Calculated properties

r2SCAN+rVV10 predicts that C8H20Cl3NPd (C2/m) has a hull distance of 72 meV per atom, a cohesive energy of 3.96 eV per atom and a ρ of 1.73 g cm⁻³. r2SCAN+rVV10 gives NaTl2PaS4 (P2/m) a hull distance of 0.0 meV per atom, a cohesive energy of 4.39 eV per atom, a ρ of 6.34 g cm⁻³ and a formation energy with SOC of -1.231 eV per atom. r2SCAN+rVV10 gives Rb$_2$LiYBr$_6$ elpasolite (Fm$\bar{3}$m) a hull distance of 11 meV per atom, a cohesive energy of 3.69 eV per atom and a ρ of 3.87 g cm⁻³. In experiments on Rb2LiYBr6 (phase not stated), the density is 3.8 g/cm³ (Ce-doped). r2SCAN+rVV10 gives Co3Ta4Se12 (P-1) a hull distance of 0.0 meV per atom, a cohesive energy of 4.99 eV per atom, a ρ of 7.64 g cm⁻³ and a formation energy with SOC of -0.734 eV per atom. r2SCAN+rVV10 gives CsLi$_2$NbS$_4$ (I$\bar{4}$2m) a hull distance of 80 meV per atom, a cohesive energy of 4.23 eV per atom and a ρ of 2.96 g cm⁻³. r2SCAN+U gives RbCoRuF$_6$ (P$\bar{1}$) a hull distance of 52 meV per atom and a ρ of 4.24 g cm⁻³. r2SCAN+rVV10 predicts that KPuSiSe4 (P-1) has a hull distance of 0.0 meV per atom, a cohesive energy of 4.21 eV per atom, a ρ of 5.32 g cm⁻³ and a formation energy with SOC of -1.304 eV per atom. r2SCAN+rVV10 gives CsRbTlBr$_3$ (P2$_1$/m) a hull distance of 45 meV per atom, a cohesive energy of 3.02 eV per atom, a ρ of 4.48 g cm⁻³ and a formation energy with SOC of -1.593 eV per atom. r2SCAN+rVV10 gives LiTl2IrCl6 (P-3m1) a hull distance of 0.0 meV per atom, a cohesive energy of 3.43 eV per atom, a ρ of 5.72 g cm⁻³ and a formation energy with SOC of -1.218 eV per atom. DFT-r2SCAN predicts that HoNiBi (F$\bar{4}$3m) (remark: 4f levels left out) has a hull distance of 0.0 meV per atom, a ρ of 10.92 g cm⁻³ and a formation energy with SOC of -0.738 eV per atom. r2SCAN+U gives ZnVSF$_5$ (P$\bar{1}$) a hull distance of 133 meV per atom and a ρ of 2.58 g cm⁻³. DFT-r2SCAN predicts that PbBiCu$_4$FeS$_6$ (Pmc2$_1$) has a hull distance of 6 meV per atom, a cohesive energy of 3.74 eV per atom, a ρ of 6.09 g cm⁻³ and a formation energy with SOC of -0.385 eV per atom. When PbBiCu4FeS6 (Pmc21) is measured, the density is 6.06 g/cm³ (miharaite, calculated from X-ray cell).